Calculated properties

formula & symmetry & case & functional & remark & result \\
\hline
non-crystalline Si-doped HfO$_2$ (24 cation % Si) & - & - & r2SCAN+rVV10 & a learned potential made the glass & Cahill-Watson-Pohl minimum thermal conductivity at room temperature 0.91 W m⁻¹ K⁻¹; high-T Cahill-Watson-Pohl minimum thermal conductivity 1.0 W m⁻¹ K⁻¹; longitudinal sound velocity v$_l$ 4.78 km/s; shear wave velocity 2.51 km/s \\
LaRu2SiAs & I4mm & at 6 GPa & PBEsol+DMFT & - & maximum long-time d-shell magnetic moment in the paramagnetic phase 0.000 Bohr magnetons; largest instantaneous d-shell magnetic moment 1.443 Bohr magnetons; quasiparticle mass enhancement 1/Z 1.077 \\
Sr2La2Mg2TaSbO12 & P1 & - & HSE06 & - & calculated smallest direct band-gap energy E$_g$,dir 6.16 eV; mass density 6.53 g/cm³; energy above the lowest-energy combination of other phases 0 meV atom⁻¹ \\
Zr2Co2Ag & P4/mbm & - & r2SCAN + spin-orbit coupling & - & orbital moment μ$_L$ of Co for spins parallel to the c axis 0.050 Bohr magnetons; m$_{orb}$(Co) for M ∥ a 0.054 Bohr magnetons \\
Li-Ag compound Li$_5$Ag & P$\bar{6}$2m, no. 189 & - & HSE06 & - & elastic constant C$_{33}$ 41.36 GPa; elastic constant C$_{44}$ 5.90 GPa; Voigt-Reuss-Hill Poisson ratio ν$_{VRH}$ 0.351; longitudinal sound velocity v$_l$ (polycrystalline) 3.635 km/s; transverse sound velocity v$_t$ of the polycrystalline aggregate 1.741 km/s; elastic Debye temperature θ$_D$ 222.1 K \\
amorphous Ge28In18Se54 & - & - & r2SCAN+rVV10 & a learned potential made the glass & ρ 5.133 g/cm³; Young's modulus E 31.988 GPa; average atomic coordination 3.224; mean bond distance 2.586 Å; formation energy relative to the pure elements -0.314 eV/atom \\
copper palladium selenide CuPdSe$_2$ & Pmna, no. 53 & - & r²SCAN & - & mass density 6.36 g/cm³ \\
CaNi & Cmcm & - & r²SCAN & - & intraband plasma frequency 3.35 eV; Fermi velocity v$_F$ (rms) 4.47 ×10⁵ m/s; resistivity–mean free path product (ρλ) 20.3 ×10⁻¹⁶ Ω m²; minimum plasma energy ħω_p 2.61 eV; maximum plasma frequency 4.08 eV; ρλ product along the best axis 12.4 ×10⁻¹⁶ Ω m² \\
NaTiO$_5$As & P2$_1$/c, no. 14 & at 300 kelvin & r²SCAN & - & phonon frequency at 50% of cumulative κ$_{lat}$ (grain size 100 nm) 76 cm⁻¹; phonon frequency at 90% of cumulative κ$_{lat}$ (grain size 100 nm) 478 cm⁻¹ \\
SrBiO3 & P21/c & (001) surface, ending in 2 O over 2 Bi, from the bulk band edges & r²SCAN & - & VBM depth below vacuum 4.89 eV \\
Cd$_4$S$_3$Te & Cm, no. 8 & - & PET-OMat-S (machine-learned potential) & - & ΔE$_f$ -0.57 eV/atom \\
strontium zinc cobalt oxide Sr$_{12}$Zn$_2$Co$_6$O$_{25}$ & C2/m, no. 12 & - & r2SCAN+U & - & average net Bader charge per Sr atom 1.60 e; average net Bader charge per Zn atom 1.30 e; average net Bader charge per Co atom 1.65 e; average net Bader charge per O atom -1.27 e \\